TlCa$_2$SbTe$_4$ in Cmmm | r²SCAN | shear modulus 22.6 GPa | Young's modulus 56 GPa
NiCuAl$_3$ in P3m1 | r²SCAN | shear modulus 95 GPa | Young's modulus 230 GPa
hexagonal GdCu$_5$ | r²SCAN | shear modulus 45 GPa | Young's modulus 120 GPa
Gd$_3$ZnGa$_2$Al$_3$ in P-62m | r²SCAN | shear modulus 56 GPa | Young's modulus 135 GPa
Heusler Ni2MnSb in Fm-3m | r²SCAN | shear modulus 29 GPa | Young's modulus 81 GPa
RbKPb$_2$S$_3$ in Cc | r²SCAN+rVV10 | shear modulus 7 GPa | Young's modulus 18 GPa
Li4TiO4 in Cmcm | r²SCAN | shear modulus 45.7 GPa | Young's modulus 117 GPa
NbBeB in P6$_3$/mmc | r²SCAN | shear modulus 220.5 GPa | Young's modulus 504 GPa
LaTaO$_4$ in C2/c | r²SCAN | shear modulus 60 GPa | Young's modulus 157 GPa
Li$_2$HgO$_2$ in R-3m | r²SCAN | shear modulus 22 GPa | Young's modulus 60 GPa
Cs$_2$SnSb$_2$S$_6$ in P-3 | r²SCAN+rVV10 | shear modulus 16 GPa | Young's modulus 41 GPa
KLuSe$_2$ in R-3m | r²SCAN | shear modulus 28 GPa | Young's modulus 69 GPa